Calculated properties

LiCu₂Al (space group Fm3̄m, no. 225) was studied in r²SCAN, where its unit cell volume equals 198.2 Å³ and its number of formula units Z equals 4.
Within SevenNet-0 (machine-learned potential), Li6Hf2Se7 (space group C2/c) is found to have a unit cell volume (Z = 4) of 1293 Å³ and a volume per atom of 21.55 Å³.
Mg₃Pd₄In₂ (space group P3̄m1, no. 164) was studied in BEEF-vdW, where its volume of the conventional unit cell equals 160.9 Å³ and its number of atoms in the cell equals 9.
Within PET-OMat-S+D3(BJ) (machine-learned potential), AgZnPS₄ (space group I4̄, no. 82) is found to have a unit cell volume (Z = 2) of 300.5 Å³.
CuPt3O6 (space group Cmmm) was studied in GGA-PBE, where its volume of the conventional unit cell (20 atoms) equals 239.8 Å³.
Ho₆WO₁₂ (space group R3̄, no. 148) was studied in r²SCAN, where its volume of the unit cell (hexagonal axes) equals 753.5 Å³ and its number of atoms in the cell equals 57.
Within EAM (force field), FeCoNi (space group P3m1) is found to have a volume of the unit cell of 33.50 Å³ and a number of formula units Z of 1.
Within vdW-DF-C09, HgZn₄Se₂Te₃ (space group R3m, no. 160) is found to have a cell volume (hexagonal axes) of 832.4 Å³ and a number of formula units Z of 3.
Within PET-OMat-S (machine-learned potential), Ru3Pt (space group Pm-3m) is found to have a cell volume (4 atoms) of 56.66 Å³.
Ti4Co3Cu (space group Pmmm) was studied in r²SCAN (remark: doubtful), where its cell volume equals 109.0 Å³ and its number of atoms in the cell equals 8.
Within r²SCAN, Ti5TaCo4 (space group P4/mmm) is found to have a volume of the conventional unit cell of 141.9 Å³ and a number of atoms in the cell of 10.
Bi₂Sb₂Se₃Te₃ (space group R3m, no. 160) was studied in r2SCAN+rVV10, where its volume of the conventional unit cell (hexagonal axes) equals 929.1 Å³, its number of formula units Z equals 3 and its volume per atom equals 30.97 Å³.
LaTiPd₂Zn (space group I4̄m2, no. 119) was studied in OFR2, where its unit cell volume equals 193.4 Å³ and its number of atoms in the cell equals 10.
CoSi2 (space group I4/mmm) was studied in r²SCAN, where its volume of the unit cell equals 70.26 Å³ and its number of formula units Z equals 2.
CdZn3S2Se2 (space group Pmm2) was studied in Stillinger-Weber (force field), where its unit cell volume (8 atoms) equals 179.5 Å³.
Within r²SCAN, NbPdP₈ (space group C2, no. 5) is found to have a conventional cell volume (20 atoms) of 351.8 Å³.
Within r²SCAN, AlAs (space group P4₂/mnm, no. 136) is found to have a cell volume of 191.5 Å³ and a number of atoms in the cell of 8.
KTlIn₂Cl₄ (space group P2/m, no. 10) was studied in PET-OMat-S (machine-learned potential), where its cell volume equals 270.6 Å³ and its number of atoms in the cell equals 8.
Ta₃Nb₂W (space group Cmmm, no. 65) was studied in HSEsol, where its unit cell volume equals 206.3 Å³ and its number of formula units Z equals 2.
PdMgF₆ (space group R3̄, no. 148) was studied in PET-OMAD-S (machine-learned potential), where its unit cell volume (hexagonal axes, Z = 3) equals 294.7 Å³.
InScZnO₄ (space group R3m, no. 160) was studied in DFT-LDA, where its volume of the conventional unit cell (hexagonal axes) equals 256.9 Å³ and its number of formula units Z equals 3.
Nb₅Mo₄Ni (space group P4/mmm, no. 123) was studied in r²SCAN, where its unit cell volume (Z = 1) equals 162.8 Å³.
Sc₄HfCu₅ (space group P4/mmm, no. 123) was studied in GGA-PBEsol, where its unit-cell volume equals 165.1 Å³ and its number of atoms in the cell equals 10.
trigonal Na₃InCl₆ was studied in HSE, where its conventional cell volume equals 524.6 Å³ and its number of atoms in the cell equals 20.